GW (G₀W₀@r2SCAN) predicts that cubic Mg<sub>4</sub>B<sub>6</sub>O<sub>13</sub> (space group I-43m) has a theoretical least direct gap of 8.50 eV, a quasiparticle weight at valence top of 0.82 and a quasiparticle weight at conduction bottom of 0.87.

GGA-PBEsol gives hexagonal LaLuO<sub>3</sub> (space group P-6m2) a lowest optical phonon at the zone centre (negative if imaginary) of 82.29 cm⁻¹, a mean electronic relative permittivity of 3.743, a mean lattice thermal conductivity at 300 K of 11.12 W/(m K), a lattice thermal conductivity across the c axis at 300 K of 9.196 W/(m K), a lattice thermal conductivity along the c axis at 300 K of 14.96 W/(m K) and a mean lattice thermal conductivity at 300 K with a single isotope of each element of 11.12 W/(m K).

r²SCAN gives amorphous hafnium-copper (60 at.% Hf and 40 at.% Cu) (remark: a learned potential made the glass; not converged) a thermopower at 300 K of 4.3 μV/K.

GGA-PBEsol gives monoclinic In<sub>5</sub>Ga<sub>3</sub>P<sub>4</sub>As<sub>4</sub> (space group Cm) (remark: doubtful: the gap is so narrow that the bands may be inverted) a mean electron mass of 0.03 m_e.

r2SCAN+rVV10 with HSE06 band edges predicts that a sulfur-on-bismuth antisite defect (S<sub>Bi</sub>) in monoclinic BiScS<sub>3</sub> (space group P2<sub>1</sub>/m) has a unpaired electrons (charge +1) of 0.00, a unpaired electrons (charge 0) of 1 and a unpaired electrons (charge -1) of 0.00.

r2SCAN+rVV10 gives rhombohedral KCmSe<sub>2</sub> (space group R-3m) a sizes of spin moments (with spin-orbit coupling, Cm) of 6.60 μB.

r²SCAN gives BaPb2F6 (space group C2/m) an energy of formation of -3.00 eV/atom.

r²SCAN predicts that MoCo2Ir (space group Amm2) has a net moment of 0.00 μB/atom.

GGA-PBEsol gives cubic SrPbAlNbO<sub>6</sub> (space group F-43m) (remark: doubtful) a hole mass (harmonic mean over directions) of 0.932 m_e.

r2SCAN+D3(BJ) predicts that monoclinic C<sub>10</sub>H<sub>10</sub>Br<sub>4</sub> (space group P2<sub>1</sub>/c) (6 GPa) has a lowest optical phonon at the zone centre (negative if imaginary) of 44.16 cm⁻¹.

r2SCAN shifted to the HSE06 gap gives K4Zn2SnGe (space group Amm2) a theoretical onset above band gap of 0.39 eV, an onset of direct absorption at 10 per μm of 1.88 eV, a direct absorption at 589 nm of 28 per μm and an efficiency of an ideal solar cell 0.5 μm thick by direct absorption of 15.7 %.

HSE predicts that monoclinic CsCuPTeSe<sub>2</sub> (space group P2<sub>1</sub>/c) has a lattice thermal conductivity along a at 300 K by the Boltzmann equation in HSE06 of 0.33 W/(m K), a lattice thermal conductivity along b at 300 K by the Boltzmann equation in HSE06 of 0.25 W/(m K), a lattice thermal conductivity along c at 300 K by the Boltzmann equation in HSE06 of 0.52 W/(m K), a free path beyond which half of the heat is carried at 300 K by the Boltzmann equation in HSE06 of 6.8 nm, a mean lattice thermal conductivity with one isotope of each element at 300 K by the Boltzmann equation in HSE06 of 0.32 W/(m K) and a share of the heat-carrying phonons' scattering that is by four-phonon collisions at 300 K by the Boltzmann equation in HSE06 of 25.0 %.

r²SCAN gives Ir2HfGa (space group P4/mmm) an absorption of a small sphere in water (400 to 700 nm) of 9.8 μm²/μm³ and an absorption of a small sphere in water (700 to 1350 nm) of 4.5 μm²/μm³.

r²SCAN predicts that tetragonal Zr<sub>2</sub>AuIn (space group P4/mmm) has a shear modulus of 45.4 GPa, a Young's modulus of 121 GPa, a Poisson ratio of 0.33, a density of 9.91 g/cm³, a hydrostatic bulk modulus of 117 GPa and a universal anisotropy index of 1.3.

r2SCAN+rVV10 gives Im-3m Nb(110) on I4/mcm Zr2Ni(211) a work of separation of 4.03 J/m², a shortest distance across of 2.53 Å and a contact potential of 0.78 eV.

r2SCAN+rVV10 predicts that orthorhombic C<sub>8</sub>H<sub>24</sub>Cl<sub>4</sub>N<sub>2</sub>Pb (space group Cmc2<sub>1</sub>) has an electron mass within layers of 0.49 m_e, an electron density of states mass of 2.8 m_e, an effective density of conduction states at 300 K of 1.2e+20 per cm³, a distance to the next conduction band of 0.00 eV, a hole mass of 0.69 m_e and a hole mass within layers of 0.46 m_e.

r2SCAN+rVV10 predicts that triclinic C<sub>18</sub>H<sub>34</sub>N<sub>4</sub>O<sub>10</sub>U (space group P-1) has an energy above hull of 236 meV/atom, a cohesive energy of 4.49 eV/atom, a density of 1.98 g/cm³ and a formation energy with spin-orbit coupling of -0.433 eV/atom.

DFT-LDA predicts that RhPdAs (space group P4/nmm) has a density of states within about 0.2 eV of the Fermi level of 0.144 states/eV per atom.

r2SCAN+rVV10 gives triclinic Na<sub>5</sub>Li(C<sub>2</sub>O<sub>4</sub>)<sub>3</sub> (space group P-1) a bulk modulus of 45 GPa.

r²SCAN predicts that monoclinic Ti<sub>4</sub>VN<sub>5</sub> (space group C2/m) has a field gradient Vzz (V) of 0.34 ×10²¹ V/m², a field gradient's asymmetry (V) of 0.74, a quadrupole coupling size (V) of 0.423 MHz and a highest NQR line (V) of 0.085 MHz.

PBEsol+DMFT predicts that tetragonal HfTiGe<sub>2</sub>O<sub>8</sub> (space group I-4) ((001)-plane biaxial strain: -0.8%) has a largest lasting moment of a d shell in the paramagnet of 0.000 μB and a largest instantaneous moment of a d shell of 1.151 μB.

r2SCAN+rVV10 with HSE06 band edges predicts that tin-site antimony (Sb<sub>Sn</sub>) in monoclinic Ag<sub>2</sub>CdSnSeS<sub>3</sub> (space group Cm) has a unpaired electrons (charge +1) of 0.00 and a unpaired electrons (charge 0) of 1.

r2SCAN+rVV10 and r2SCAN predicts that 3R-MoSe<sub>2</sub> (space group R3m) (remark: signs depend on the cell's orientation) has a piezoelectric strain coefficient (d15) of 0.4 pC/N, a piezoelectric strain coefficient (d22) of -3.8 pC/N, a piezoelectric strain coefficient (d31) of -0.1 pC/N and a piezoelectric strain coefficient (d33) of 2.1 pC/N.

r2SCAN+rVV10 gives amorphous Ta67Bi17Si16 oxide (remark: a learned potential made the glass) a harmonic heat capacity (100 K) of 0.134 J/(g K), a harmonic heat capacity (150 K) of 0.193 J/(g K), a harmonic heat capacity (200 K) of 0.238 J/(g K), a harmonic heat capacity (250 K) of 0.273 J/(g K), a harmonic heat capacity (300 K) of 0.300 J/(g K) and a harmonic heat capacity (400 K) of 0.336 J/(g K).

SevenNet-l3i5 (machine-learned potential) gives cubic LuIrCoIn (space group F-43m) a shear modulus (Hill average) of 33.87 GPa, a Young's modulus (Hill average) of 93.97 GPa, an elastic constant C11 of 170.3 GPa, an elastic constant C12 of 123.0 GPa, an elastic constant C44 of 43.07 GPa and a Poisson's ratio (Hill average) of 0.387.

GGA-PBEsol predicts that Pb2SiGe3 (space group Cm) (at 2 GPa) has a lowest optical phonon at the zone centre (negative if imaginary) of 33.71 cm⁻¹.

r2SCAN+rVV10 shifted to the HSE06 gap gives orthorhombic MoP<sub>2</sub>O<sub>8</sub> (space group P2<sub>1</sub>2<sub>1</sub>2) an onset of direct absorption at 1 per μm of 5.27 eV, a theoretical onset above band gap of 0.06 eV, an onset of direct absorption at 10 per μm of 5.78 eV, a direct absorption at 589 nm of 0.00 per μm and an efficiency of an ideal solar cell 0.5 μm thick by direct absorption of 0.0 %.

r2SCAN+rVV10 gives γ-glycine (C2H5O2N) (space group P31) a mean electron mass of 2.60 m_e.

r2SCAN+U+rVV10 predicts that rhombohedral Na<sub>2</sub>MnSnCl<sub>6</sub> (space group R3) has a mean Bader basin volume (Na) of 9.2 Å³, a mean Bader basin volume (Mn) of 11.6 Å³, a mean Bader basin volume (Sn) of 22.4 Å³ and a mean Bader basin volume (Cl) of 32.5 Å³.

r2SCAN+rVV10 predicts that Hf2Se3S (space group P-3m1) has an isochoric specific heat at 298 K of 0.226 J/(g K).

r2SCAN+rVV10 predicts that triclinic C<sub>13</sub>H<sub>10</sub>F<sub>3</sub>NO<sub>2</sub> (space group P-1) has an energy above hull of 259 meV/atom, a cohesive energy of 5.13 eV/atom and a density of 1.72 g/cm³.

r²SCAN gives cubic VWMn<sub>4</sub> (space group F-43m) a states at Fermi level with spin-orbit coupling of 1.01 per eV per atom and a cohesive energy with spin-orbit coupling of 4.05 eV/atom.